Calculated properties

Compound	Space group	System	Theory	Surface electron affinity [eV]
Pb₅Sn₂Se₇	C2/m, #12	(010)-oriented surface, film thickness 13.4 Å	DFT-r2SCAN	3.59
Ag₂SiO₃	P2₁2₁2₁, #19	(011)-oriented surface, outermost layer Ag, subsurface half a plane of Ag and O, from the bulk band edges	DFT-r2SCAN	3.71
LiMnF₄	P2₁/c, #14	(001)-oriented surface, film thickness 13.1 Å	DFT-r2SCAN	5.40
V4OF11	P1	(010) surface, ending in 2 F over V2OF, from the bulk band edges	DFT-HSE06	5.86
spinel CoRh₂S₄	-	(100)-oriented surface, outermost layer 2 S, subsurface 2 Rh, from the bulk band edges	DFT-HSE06	5.55
KNH₂	P2₁/m, #11	(110)-oriented surface, outermost layer H, subsurface H and KN, from the bulk band edges	r2SCAN+rVV10	0.37
triclinic Sn₂P₂O₇	-	(001)-oriented surface, outermost layer Sn, subsurface O, from the bulk band edges	DFT-r2SCAN	2.69
BaTeSe₃	Pnma, #62	(011)-oriented surface, outermost layer half a plane of Te, subsurface Se, from the bulk band edges	DFT-HSE06	3.81
Y₃CoO₆	Cmc2₁, #36	(010)-oriented surface, outermost layer 2 O, subsurface O and 3 Y, from the bulk band edges	DFT-HSE06	3.89
LaSe₂	P2₁/c, #14	(100)-oriented surface, outermost layer Se, subsurface La, from the bulk band edges	DFT-HSE06	4.75
Li₅La₅Si₄N₁₂	P-4b2, #117	(100)-oriented surface, outermost layer Si, subsurface LiN, from the bulk band edges	DFT-HSE06	1.28
GeTe₂	C2/c, #15	(001)-oriented surface, film thickness 17.2 Å	DFT-PBEsol	5.02
InGa2Al2N5	I4mm	(110) surface, 8.6 Å film	DFT-PBEsol	3.66
BaSb₂O₆	P-31m, #162	(10-11)-oriented surface, outermost layer 2 O, subsurface Sb, from the bulk band edges	DFT-r2SCAN	3.93
brannerite-type ZnV₂O₆	C2/m, #12	(100)-oriented surface, outermost layer half a plane of Zn, subsurface O, from the bulk band edges	DFT-r2SCAN	5.05
SrMgSi	Pnma	(100) surface, ending in Sr over Mg, from the bulk band edges	DFT-r2SCAN	1.57